Calculated properties

ordered MgCl<sub>0.5</sub>I<sub>1.5</sub> (Pm) by HSE06+D3 => unit-cell volume (6 atoms) 196.1 Å³
Sc<sub>6</sub>RuPt<sub>5</sub> (Cmmm) by r2SCAN => unit-cell volume (Z = 2) 418.3 Å³, volume per atom 17.43 Å³
Ru<sub>3</sub>Ir<sub>7</sub> (C2/m) by r2SCAN => unit-cell volume 279.6 Å³, number of atoms in the cell 20
LaFeO3 (R-3c) by PBEsol => unit-cell volume (hexagonal axes) 337.0 Å³, number of formula units Z 6
211 MAX phase Nb<sub>2</sub>AlC by revPBE+D3 => unit-cell volume 111.8 Å³, number of formula units Z 2, volume per atom 13.98 Å³
Ba2LaTaO6 (C2/m) by PBEsol => unit-cell volume 317.0 Å³, number of atoms in the cell 20, volume per atom 15.85 Å³
LaMgGa<sub>4</sub> (P6/mmm) by r2SCAN => unit-cell volume 122.5 Å³, number of formula units Z 1
Ca2Ti3N5 (R-3m) by r2SCAN => unit-cell volume (hexagonal axes) 331.5 Å³, number of atoms in the cell 30
quadruple perovskite BiMn<sub>7</sub>O<sub>12</sub> (Cm) by PBE+U => unit-cell volume 438.0 Å³, number of atoms in the cell 40
TiO<sub>2</sub> (P6<sub>2</sub>22) by PBE => unit-cell volume (Z = 3) 181.5 Å³
ScMn<sub>6</sub>Ge<sub>6</sub> (Immm) by r2SCAN => unit-cell volume (26 atoms) 367.4 Å³
L12 Ni<sub>3</sub>Ge by rev-vdW-DF2 => unit-cell volume 45.75 Å³, number of atoms in the cell 4